Computed values

crystal & space group & case & theory & remark & result \\
\hline
Sr2Cd4AlInSi2 & C2 & - & r2SCAN & - & lowest optical phonon at the zone centre (negative if imaginary) 49.99 cm⁻¹ \\
WZrS$_2$Se$_2$ & P3m1 & -0.8% biaxial strain parallel to (0001) & GFN1-xTB (tight binding) & doubtful: it relaxed to a cell whose proportions differ from the given one's by over 8% & lowest optical phonon at the zone centre (negative if imaginary) 20.33 cm⁻¹ \\
Mn$_2$CoZn & P4mm & - & HSE06 & - & lowest optical phonon at the zone centre (negative if imaginary) 144.1 cm⁻¹ \\
GaAs & I4mm & - & r2SCAN & - & lowest optical phonon at the zone centre (negative if imaginary) 153.3 cm⁻¹ \\
Ta3Ga & P4/mmm & - & PET-OMAD-S (machine-learned potential) & - & lowest optical phonon at the zone centre (negative if imaginary) 115.8 cm⁻¹ \\
CdScAu$_2$Si$_2$ & P$\bar{6}$m2 & - & r2SCAN & - & lowest optical phonon at the zone centre (negative if imaginary) 77.83 cm⁻¹ \\
Cu$_2$Co$_2$PtNi & P4/mmm & -1% biaxial strain parallel to (001) & r2SCAN & - & lowest optical phonon at the zone centre (negative if imaginary) 78.56 cm⁻¹ \\
CrB-type ScSi & - & under 5 GPa pressure & r2SCAN & - & lowest optical phonon at the zone centre (negative if imaginary) 201.7 cm⁻¹ \\
MgCdZnO$_3$ & P2$_1$/m & - & r2SCAN & - & lowest optical phonon at the zone centre (negative if imaginary) 91.16 cm⁻¹; mean lattice thermal conductivity at 300 K 3.324 W/(m K); mean lattice thermal conductivity at 300 K with a single isotope of each element 3.346 W/(m K) \\
TaP & I4$_1$md & - & HISS & - & lowest optical phonon at the zone centre (negative if imaginary) 149.8 cm⁻¹ \\
Rb$_4$GaBr$_5$ & I4 & lattice parameters set to K$_4$GaBr$_5$ values & PBEsol & - & lowest optical phonon at the zone centre (negative if imaginary) 32.83 cm⁻¹ \\
K$_2$HgSnSe$_4$ & I$\bar{4}$2m & under 4 GPa pressure & PBEsol & - & lowest optical phonon at the zone centre (negative if imaginary) 36.04 cm⁻¹; mean electronic relative permittivity 7.995; long-wavelength refractive index (mean over directions) 2.828; birefringence (extraordinary less ordinary index) 0.592 \\